First-principles data

Calculations on HfMn$_3$B$_2$ (P6/mmm) with r²SCAN+SOC yield a spin magnetisation of 1.00 T.

Calculations on Fe$_5$Co$_2$ (R-3m) with r²SCAN+SOC yield a spin magnetisation of 2.50 T.